DFT results

RuTa2Ti (space group Immm) was studied in r²SCAN, where its calculated electronic band gap equals 0.00 eV.